{"formula": "filled skutterudite LaRu₄As₁₂", "xc": "r2SCAN", "total moment μ_tot [μB per formula unit]": 0.00}
{"formula": "tetragonal CsSc₆Ir₅PtAl₂Te₂", "sg": "No. 115", "xc": "r2SCAN", "total moment μ_tot [μB per formula unit]": 0.00}
{"formula": "tetragonal Zn₅Mn₂Sb", "sg": "No. 107", "xc": "r²SCAN+rVV10", "remark": "not the ground state", "total moment μ_tot [μB per formula unit]": 0.01}
{"formula": "wurtzite boron monophosphide", "xc": "r2SCAN", "total moment μ_tot [μB per formula unit]": 0.00}
{"formula": "trigonal PbMn₂F₆", "sg": "No. 162", "xc": "HSE06", "remark": "other calculations of this phase find no net moment", "total moment μ_tot [μB per formula unit]": 10.00}
{"formula": "tetragonal Cu₂ScAlCr₈S₁₆", "sg": "No. 115", "xc": "r2SCAN", "total moment μ_tot [μB per formula unit]": 0.00}
{"formula": "orthorhombic Ca₂BCF₃", "sg": "No. 64", "xc": "r²SCAN+rVV10", "total moment μ_tot [μB per formula unit]": 0.00}
{"formula": "monoclinic TiTaN", "sg": "No. 10", "xc": "r2SCAN", "total moment μ_tot [μB per formula unit]": 0.00}
{"formula": "Fe2Ir", "sg": "Cmcm", "xc": "r2SCAN", "total moment μ_tot [μB per formula unit]": 7.0}
{"formula": "rhombohedral AgCrSSe", "sg": "No. 160", "xc": "PBEsol", "remark": "another spin order may be lower", "total moment μ_tot [μB per formula unit]": 3.0}
{"formula": "hexagonal Zr₃Os₄Si₂", "sg": "No. 174", "xc": "PBE", "total moment μ_tot [μB per formula unit]": 0.00}
{"formula": "orthorhombic La₅CoIn₂", "sg": "No. 55", "xc": "r2SCAN", "total moment μ_tot [μB per formula unit]": 0.00}
{"formula": "orthorhombic MnGa", "sg": "No. 63", "xc": "HSE06", "remark": "another spin order may be lower", "total moment μ_tot [μB per formula unit]": 3.84}
{"formula": "HfZr3W3", "sg": "P6mm", "xc": "r2SCAN", "total moment μ_tot [μB per formula unit]": 0.00}
{"formula": "monoclinic LuZrCo₂Si₂", "sg": "No. 11", "xc": "r2SCAN", "total moment μ_tot [μB per formula unit]": 0.03}
{"formula": "tetragonal MnFe₂Rh", "sg": "No. 139", "xc": "vdW-DF-cx+SOC", "remark": "another spin order may be lower", "total moment μ_tot [μB per formula unit]": 2.89}
{"formula": "monoclinic Mn₂Au₄Ag₃", "sg": "No. 12", "xc": "PBEsol", "remark": "another spin order may be lower", "total moment μ_tot [μB per formula unit]": 8.33}
{"formula": "triclinic Rb₂Np₃IrO₁₂", "sg": "No. 1", "xc": "r²SCAN+U", "total moment μ_tot [μB per formula unit]": 0.00}
{"formula": "monoclinic Na₃LuAt₆", "sg": "No. 12", "xc": "r2SCAN", "total moment μ_tot [μB per formula unit]": 0.00}
{"formula": "Sc3Co8Zn", "sg": "R3m", "xc": "r2SCAN", "total moment μ_tot [μB per formula unit]": 10.39}
{"formula": "tetragonal Ga₄AlAs₅", "sg": "No. 82", "xc": "r²SCAN+rVV10", "total moment μ_tot [μB per formula unit]": 0.00}
{"formula": "cubic Zr₃Zn₁₇", "sg": "No. 204", "xc": "r2SCAN", "total moment μ_tot [μB per formula unit]": 0.00}
{"formula": "triclinic TlMn₂SnO₆", "sg": "No. 1", "xc": "r²SCAN+U", "total moment μ_tot [μB per formula unit]": 0.00}
{"formula": "W8O23(O2)", "sg": "P1", "xc": "r2SCAN", "total moment μ_tot [μB per formula unit]": 0.00}